DFT-r2SCAN gives the strontium scandium gold selenide SrScAuSe$_3$ (P2$_1$/m, no. 11) an average distance from the Sr site to its 6 nearest neighbors of 3.158 angstrom.